Computed values

luzonite-type InGa3P4 [P-43m] was studied in PET-MAD-S 1.6+D3(BJ) (machine-learned potential), where its unit cell volume equals 169.9 Å³ and its number of formula units Z equals 1. Within r2SCAN+rVV10, Ca₅Pt₃ [I4/mcm] is found to have a unit cell volume of 761.9 Å³ and a number of formula units Z of 4. MnFePt [P3m1] was studied in DFT-PBE (remark: not the ground state), where its unit cell volume (Z = 1) equals 42.51 Å³ and its volume per atom equals 14.17 Å³. SbSI [Pnma] was studied in DFT (r2SCAN), where its unit cell volume equals 417.0 Å³ and its number of formula units Z equals 4. Ag2SrCdCl6 [R3] was studied in DFT-PBEsol, where its unit cell volume (hexagonal axes) equals 749.0 Å³ and its number of atoms in the cell equals 30. MgCdZn₃Se₅ [Imm2] was studied in DFT (r2SCAN), where its unit cell volume equals 491.6 Å³ and its number of formula units Z equals 2. BaCd [Pm-3m] was studied in PBE+D3, where its unit cell volume equals 76.41 Å³ and its number of atoms in the cell equals 2. Ba₂SrV₂O₈ [R-3m] was studied in PET-MAD-S 1.6 (machine-learned potential), where its unit cell volume (hexagonal axes) equals 599.5 Å³ and its number of formula units Z equals 3. Within DFT (r2SCAN), CdZn₇S₈ [P3m1] is found to have a unit cell volume of 323.8 Å³, a number of formula units Z of 1 and a volume per atom of 20.24 Å³. Within DFT (r2SCAN), La₅YN₅ [C2/m] is found to have a unit cell volume (Z = 2) of 425.7 Å³ and a volume per atom of 19.35 Å³. Within PET-OMAD-S (machine-learned potential), Ti₃AlN₄ [P3m1] is found to have a unit cell volume of 92.04 Å³, a number of atoms in the cell of 8 and a volume per atom of 11.51 Å³. Hf2RuRh [Fm-3m] was studied in DFT-PBEsol, where its unit cell volume equals 266.8 Å³, its number of formula units Z equals 4 and its volume per atom equals 16.67 Å³.